Q: What does LDA give for cubic ScNi (space group Pm3̄m)?
A: The unit-cell volume (2 atoms) is 29.25 Å³ and the volume per atom is 14.63 Å³.

Task: estimate the PET-OMat-S (machine-learned potential) result for CSi5 (space group P-3m1).
Answer: unit-cell volume (Z = 2) 217.1 Å³

Task: estimate the r²SCAN+rVV10 result for Pm4S3 (space group R-3m).
Answer: unit-cell volume (hexagonal axes) 533.6 Å³, number of formula units Z 3 and volume per atom 25.41 Å³

Q: What does PET-OMat-S (machine-learned potential) give for CuIn4 (space group I4/mmm) (remark: doubtful: it relaxed to a cell whose proportions differ from the given one's by over 8%)?
A: The unit-cell volume (Z = 2) is 234.9 Å³.

Task: estimate the r²SCAN+rVV10 result for orthorhombic yttrium indium oxide (space group Pnma).
Answer: unit-cell volume 256.4 Å³ and number of formula units Z 4

Q: What does PET-OMat-S (machine-learned potential) give for tetragonal Mn₄CoNi₅ (space group P4/mmm) (remark: doubtful: it relaxed to a cell whose proportions differ from the given one's by over 8%)?
A: The unit-cell volume is 119.4 Å³ and the number of formula units Z is 1.

Q: What does r2SCAN give for tetragonal BaRu₂B₂ (space group I4/mmm)?
A: The unit-cell volume is 180.8 Å³ and the number of formula units Z is 2.

Task: estimate the r²SCAN+rVV10 result for tetragonal KPb₁₄MoS₁₆ (space group I4/mmm).
Answer: unit-cell volume 1652 Å³ and number of formula units Z 2

Q: What does PET-OMat-S (machine-learned potential) give for monoclinic Sc₂In₂YAlN₆ (space group Cm)?
A: The unit-cell volume (Z = 4) is 713.1 Å³.

Q: What does r2SCAN give for hexagonal Sc₂NbAlC₂ (space group P6₃/mmc)?
A: The unit-cell volume is 179.4 Å³, the number of formula units Z is 2 and the volume per atom is 14.95 Å³.

Q: What does r²SCAN+rVV10 give for Rb2PtS5 (space group P21/m)?
A: The unit-cell volume is 419.7 Å³ and the number of formula units Z is 2.

Task: estimate the SevenNet-l3i5 (machine-learned potential) result for cubic K₂MgZnF₆ (space group Fm3̄m).
Answer: unit-cell volume 548.1 Å³ and number of formula units Z 4

Q: What does r2SCAN give for cubic Ce₂Ni₂₁B₆ (space group Fm3̄m)?
A: The unit-cell volume (116 atoms) is 1190 Å³.

Q: What does PBEsol give for monoclinic Ge₃Si₅ (space group Cm)?
A: The unit-cell volume is 337.5 Å³ and the number of atoms in the cell is 16.

Task: estimate the r2SCAN result for monoclinic Sc₂HfAu₃ (space group P2₁/m).
Answer: unit-cell volume 238.1 Å³ and number of atoms in the cell 12

Q: What does SevenNet-0 (machine-learned potential) give for MgPbF6 (space group R-3)?
A: The unit-cell volume (hexagonal axes) is 372.9 Å³ and the number of formula units Z is 3.